Calculations on orthorhombic Bi2 Co3 In2 Pd3 (Pmm2, no. 25) with PET-OMat-S (machine-learned potential) yield a unit cell volume of 187.0 Å³ and a number of atoms in the cell of 10.
With r²SCAN, we obtain for HgZnS2 (P3m1) a volume of the conventional unit cell of 453.5 Å³ and a number of formula units Z of 5.